{"formula": "hexagonal WS2(0001) with a rhombohedral ZnPtF6(01-12) overlayer", "xc": "r²SCAN+rVV10", "W_sep [J m⁻²]": 0.225, "minimum interfacial distance [Å]": 2.80, "potential step due to the interface dipole [eV]": 1.16}
{"formula": "Sn(100) on B-ended NbB2(0001) (aluminium diboride structure)", "xc": "r²SCAN+rVV10", "W_sep [J m⁻²]": 1.68, "angle of contact [degrees]": 0, "interlayer distance at the interface [Å]": 2.38}
{"formula": "cubic GaP(100) with a tetragonal SrTiN2(001) overlayer", "xc": "r²SCAN+rVV10", "W_sep [J m⁻²]": 1.39, "minimum interfacial distance [Å]": 1.95, "potential step due to the interface dipole [eV]": -2.75}
{"formula": "orthorhombic NdGaO3(100) with an orthorhombic GeSe(001) overlayer", "xc": "r²SCAN+rVV10", "W_sep [J m⁻²]": 0.74, "minimum interfacial distance [Å]": 1.87, "potential step due to the interface dipole [eV]": -0.12}
{"formula": "AlB2-type YSi2(10-11) with a rhombohedral SrSn2As2(0001) overlayer", "xc": "r²SCAN+rVV10", "W_sep [J m⁻²]": 0.682, "minimum interfacial distance [Å]": 2.88, "work function difference (SrSn2As2 minus YSi2) [eV]": -0.265}
{"formula": "cubic MgAg(100) with a hexagonal Nb5N6(10-10) overlayer", "xc": "r²SCAN+rVV10", "W_sep [J m⁻²]": 2.62, "minimum interfacial distance [Å]": 2.14, "work function difference (Nb5N6 minus MgAg) [eV]": 0.13}
{"formula": "Im-3m W(110) on Cc Cu2SiSe3(010), fit 2", "xc": "r²SCAN+rVV10", "remark": "this method failed a lab check: work of separation", "W_sep [J m⁻²]": 2.84}
{"formula": "TiAl(101) coating on B-ended TiB2(0001)", "xc": "r²SCAN+rVV10", "W_sep [J m⁻²]": 5.24, "W_adh (upper limit 2 × metal surface energy) [J m⁻²]": 4.09, "angle of contact [degrees]": 0, "interlayer distance at the interface [Å]": 1.88}